Computed values

| formula | space group | method | result |
|---|---|---|---|
| HfZrSi2O8 | I-4m2, #119 | PET-OMAD-S (machine-learned potential) | average linear CTE at room temperature 2.738 ppm/°C; Grüneisen parameter at room temperature 0.680; constant-pressure heat capacity at room temperature 203.2 J/(mol K); S(298.15 K) 179.3 J/(mol K) |
| Pd2AgCd | I4/mmm, #139 | a learned potential, harmonic, at constant volume, on a structure that the potential relaxed and DFT didn't | harmonic vibrational heat capacity at T = 298 K using a machine-learning force field (MLFF) 96.0 J/(mol K) |